We ran r2SCAN+rVV10 on the cubic ThN (100)/rock-salt LaBi (100) interface and found that its work of separation (WoS) is 1.18 J/m², its shortest interatomic distance across the interface is 2.63 angstrom and its ΔΦ (ThN relative to LaBi) is -1.40 eV.
When the cubic TiC (100)/orthorhombic BaZnF4 (010) interface is calculated with r2SCAN+rVV10 (remark: this method failed a lab check: work of separation), the work of separation (WoS) is 0.42 J/m².
We ran r2SCAN+rVV10 on the tetragonal LaCuOS (101)/tetragonal Ba4Sb2O (001) interface and found that its work of separation (WoS) is 0.74 J/m², its shortest interatomic distance across the interface is 2.51 angstrom and its interface dipole potential step ΔV is -1.39 eV.
We ran r2SCAN+rVV10 on the cubic TaC (100)/hexagonal NbN (10-10) interface and found that its work of separation (WoS) is 1.60 J/m², its shortest interatomic distance across the interface is 2.24 angstrom and its ΔΦ (TaC relative to NbN) is -1.79 eV.